Simulation summary

At the r2SCAN level, Ag1 F5 Ir1 (space group C2/c) (calculated at 300 K) shows a median speed (heat carriers along the best direction) of 1.6 km/s and a median lifetime (heat carriers along the best direction) of 0.81 ps.
According to r²SCAN+rVV10, ZrGeTe4 (space group Cmc21) (at 600 K) has a median speed (heat carriers along the best direction) of 1.4 km/s and a median lifetime (heat carriers along the best direction) of 13 ps.
According to r2SCAN, O3-NaScO₂ (calculated at 600 K) has a median speed (heat carriers along the worst direction) of 3.3 km/s and a median lifetime (heat carriers along the worst direction) of 2.8 ps.
According to r²SCAN+rVV10, TaO2I (space group Cmcm) (at 600 K) has a median speed (heat carriers along the best direction) of 4.5 km/s and a median lifetime (heat carriers along the best direction) of 2.8 ps.
According to r2SCAN, Cu2C3S3 (space group P-1) (at 300 K) has a median speed (heat carriers along the worst direction) of 1.9 km/s and a median lifetime (heat carriers along the worst direction) of 4.6 ps.
At the r2SCAN level, B2 Be1 C2 (space group Pmmn) (calculated at 300 K) shows a median speed (heat carriers along the worst direction) of 5.5 km/s and a median lifetime (heat carriers along the worst direction) of 21 ps.
According to r²SCAN+rVV10, Se2 Te1 (space group C2) (calculated at 600 K) has a median speed (heat carriers along the best direction) of 1.6 km/s and a median lifetime (heat carriers along the best direction) of 4.6 ps.
According to r²SCAN+U, Co4 O8 Sr1 (space group C2/m) (calculated at 600 K) has a median speed (heat carriers along the worst direction) of 3.2 km/s and a median lifetime (heat carriers along the worst direction) of 12 ps.
According to r2SCAN, Bi1 Ca1 O6 Sb1 (space group P3̄1c) (calculated at 300 K) has a median speed (heat carriers along the best direction) of 2.4 km/s and a median lifetime (heat carriers along the best direction) of 15 ps.
According to r2SCAN, Cu1 S3 Ta1 (space group Pnma) (calculated at 600 K) has a median speed (heat carriers along the worst direction) of 1.6 km/s and a median lifetime (heat carriers along the worst direction) of 27 ps.
At the r2SCAN level, clinopyroxene ZnSiO₃ (space group C2/c) (calculated at 300 K) shows a median speed (heat carriers along the best direction) of 2.6 km/s and a median lifetime (heat carriers along the best direction) of 1.7 ps.
According to r2SCAN, Ge1 O6 Se2 (space group P2₁/c) (calculated at 300 K) has a median speed (heat carriers along the best direction) of 2.4 km/s and a median lifetime (heat carriers along the best direction) of 16 ps.
According to r²SCAN+rVV10, Ga1 Se1 Si1 (space group R3̄m) (calculated at 300 K) has a median speed (heat carriers along the worst direction) of 1.4 km/s and a median lifetime (heat carriers along the worst direction) of 110 ps.
According to r2SCAN, Ag1 F5 Si1 (space group C2/c) (calculated at 300 K) has a median speed (heat carriers along the best direction) of 2.5 km/s and a median lifetime (heat carriers along the best direction) of 0.48 ps.
According to r²SCAN+rVV10, Cs1 Dy1 Se3 Zn1 (space group Cmcm) (calculated at 600 K) has a median speed (heat carriers along the best direction) of 1.3 km/s and a median lifetime (heat carriers along the best direction) of 4.3 ps.
At the r2SCAN level, As1 O4 Tl3 (space group P6₃) (calculated at 300 K) shows a median speed (heat carriers along the worst direction) of 0.79 km/s and a median lifetime (heat carriers along the worst direction) of 14 ps.